Simulation summary

[r²SCAN] Ba4V2O8Te (space group C2/m): unit cell volume (Z = 4) = 1252 Å³
[optPBE-vdW] MgP3 (space group R-3m): unit cell volume (hexagonal axes) = 479.0 Å³, number of atoms in the cell = 24
[r²SCAN] WRuB2 (space group Pmc21): unit cell volume (8 atoms) = 80.24 Å³
[r²SCAN] ZnBe2O3 (space group Cmc21): unit cell volume (Z = 4) = 197.3 Å³
[PBE] CaScGeSi (space group Pmmn): unit cell volume = 170.2 Å³, number of formula units Z = 2, volume per atom = 21.28 Å³
[r²SCAN] YBiMoO6 (space group P-31c): unit cell volume = 251.8 Å³, number of formula units Z = 2
[PBEsol] HgMg₅S₃Se₃ (space group P3m1): unit cell volume = 297.2 Å³, number of atoms in the cell = 12
[PBE] La₄Co₂Sn₅ intermetallic (space group C2/m): unit cell volume = 578.2 Å³, number of atoms in the cell = 22, volume per atom = 26.28 Å³
[r²SCAN] K2HfF6 (space group Cmcm): unit cell volume = 513.0 Å³, number of atoms in the cell = 36, volume per atom = 14.25 Å³
[rVV10] plutonium iodide PuI₃ (space group Cmcm): unit cell volume (Z = 4) = 603.8 Å³, volume per atom = 37.74 Å³
[PET-OMat-S (machine-learned potential)] lithium calcium iodide Li₂CaI₄ (space group C2/m): unit cell volume = 530.8 Å³, number of atoms in the cell = 14
[PBEsol] CsRbK₂Ca₄Sb₄ (space group I4mm): unit cell volume (24 atoms) = 944.0 Å³, volume per atom = 39.34 Å³
[r²SCAN] KRbAuBr₃Cl (space group Pm): unit cell volume = 243.2 Å³, number of formula units Z = 1, volume per atom = 34.74 Å³
[MACE-MPA-0 (machine-learned potential)] L12 Fe₃Ni (space group Pm3̄m): unit cell volume (4 atoms) = 46.31 Å³
[r2SCAN+SOC] Pt₆InAl intermetallic (space group P4/mmm): unit cell volume = 123.4 Å³, number of formula units Z = 1
[r2SCAN+rVV10] yttrium tantalum palladium sulfide Y₂TaPdS₆ (space group P2₁/c): unit cell volume = 393.4 Å³, number of atoms in the cell = 20, volume per atom = 19.67 Å³